HSE06 + SOC run on Mg1 O8 S2 Sr1 (No. 148), mobile electrons finished: largest ratio of power factor to scattering time at room temperature = 2.9 ×10¹⁰ W/(m K² s), largest ratio of power factor to scattering time at 600 K = 7.9 ×10¹⁰ W/(m K² s), largest ratio of power factor to scattering time at 900 K = 18 ×10¹⁰ W/(m K² s)
HSE06 + SOC run on bismuth oxytelluride (No. 139), mobile electrons finished: maximum S²σ/τ at room temperature for abs(S) ≥ 100 μV/K = 5.8 ×10¹⁰ W/(m K² s), maximum S²σ/τ at 600 K for abs(S) ≥ 100 μV/K = 19 ×10¹⁰ W/(m K² s), maximum S²σ/τ at 900 K for abs(S) ≥ 100 μV/K = 33 ×10¹⁰ W/(m K² s)